Simulation summary

We ran r2SCAN meta-GGA on K3Fe4Au3O6 (space group C2) and found that its density is 6.21 g/cm^3. When K3H5P4O14 (space group C2/c) is calculated with r2SCAN meta-GGA, the density is 2.39 g/cm^3, the energy relative to competing phases is -5 meV per atom and the cohesive energy per atom is 4.65 eV atom⁻¹. We ran r2SCAN+rVV10 on BiCo3O6 (space group Cmcm) (spin polarization neglected) and found that its density is 7.14 g/cm^3 and its cohesive energy per atom is 4.78 eV atom⁻¹. When Y3Fe4S8 (space group C2) is calculated with r2SCAN meta-GGA, the density is 4.27 g/cm^3, the energy relative to competing phases is 161 meV per atom and the cohesive energy per atom is 4.94 eV atom⁻¹. When Na3Li2PdBi2 (space group P-4m2) is calculated with r2SCAN meta-GGA, the density is 5.90 g/cm^3, the energy relative to competing phases is 100 meV per atom, the cohesive energy per atom is 2.31 eV atom⁻¹ and the electronic DOS g(E_F) is 0.40 per eV per atom. We ran r2SCAN+U on Cs3MnCl4 (space group R-3m) and found that its density is 2.93 g/cm^3 and its energy relative to competing phases is 148 meV per atom. We ran r2SCAN+rVV10 on RbAgAu2Te2 (space group Cmme) and found that its density is 7.78 g/cm^3 and its cohesive energy per atom is 3.15 eV atom⁻¹. When downeyite (SeO2) is calculated with r2SCAN+rVV10, the density is 4.24 g/cm^3, the energy relative to competing phases is -197 meV per atom and the cohesive energy per atom is 3.55 eV atom⁻¹. Measurements on SeO2 (P42/mbc) find a density of 4.161 g/cm³ (downeyite, X-ray).